Calculated properties

Mn6RhPt (space group No. 123) was studied in r2SCAN meta-GGA, where its first-neighbor distance r(Mn–Mn) equals 2.70 Å, its shortest Mn–Rh bond length equals 2.70 Å and its shortest Mn–Pt bond length equals 2.72 Å.
BePH (space group No. 12) was studied in r2SCAN+rVV10, where its shortest P–H bond length equals 1.41 Å and its shortest Be–P bond length equals 2.17 Å.
Within r2SCAN meta-GGA, PdPtBi (space group No. 12) is found to have a first-neighbor distance r(Pd–Pd) of 2.77 Å and a shortest Pt–Bi bond length of 2.80 Å.
Zr2Cr2Ge2C (space group No. 12) was studied in r2SCAN meta-GGA, where its shortest Cr–C bond length equals 1.91 Å, its shortest Cr–Ge bond length equals 2.42 Å and its shortest Zr–C bond length equals 2.42 Å.
Cs2Ag(CO3)2 (space group C2/m) was studied in r2SCAN meta-GGA, where its shortest C–O bond length equals 1.25 Å, its shortest Ag–O bond length equals 2.16 Å and its shortest Cs–O bond length equals 3.00 Å.
Y2Cu3ZnGe4 (space group No. 115) was studied in r2SCAN meta-GGA, where its shortest Cu–Ge bond length equals 2.34 Å, its shortest Zn–Ge bond length equals 2.50 Å and its shortest Y–Ge bond length equals 3.08 Å.
Sr2Mg4InGe3 (space group No. 115) was studied in r2SCAN meta-GGA, where its shortest Mg–Ge bond length equals 2.62 Å, its shortest Mg–In bond length equals 2.82 Å and its shortest Sr–Ge bond length equals 3.48 Å.
Within r2SCAN+rVV10, CeTh3Bi4 (space group No. 65) is found to have a shortest Th–Bi bond length of 3.23 Å and a shortest Ce–Bi bond length of 3.24 Å.
Within r2SCAN meta-GGA, Ti5Ge2Sb (space group No. 140) is found to have a shortest Ti–Ge bond length of 2.59 Å and a shortest Ti–Sb bond length of 2.80 Å.
Within r2SCAN+rVV10, C11H12BrClN2O2 (space group No. 2) is found to have a shortest H–O bond length of 0.98 Å, a shortest H–N bond length of 1.04 Å, a shortest C–H bond length of 1.08 Å, a shortest C–O bond length of 1.22 Å, a shortest C–N bond length of 1.33 Å and a first-neighbor distance r(C–C) of 1.36 Å.
Within r2SCAN meta-GGA, SrIrPtAl2 (space group No. 129) is found to have a shortest Ir–Al bond length of 2.47 Å, a shortest Pt–Al bond length of 2.54 Å and a shortest Sr–Ir bond length of 3.26 Å.
Ra2PaP3 (space group No. 12) was studied in r2SCAN+rVV10, where its shortest Pa–P bond length equals 2.81 Å and its shortest Ra–P bond length equals 3.16 Å.